the (110) Sc$_{2}$MgO$_{4}$ surface (Fd$\bar{3}$m) (a half-occupied layer of O termination above a half-occupied layer of Sc, a half-occupied layer of O and MgScO$_{2}$) was studied in r2SCAN, where its occupied surface-state level above the bulk VBM equals 0.90 eV and its scalar surface stress ½ Tr f (positive if tensile) equals -1.0 N/m.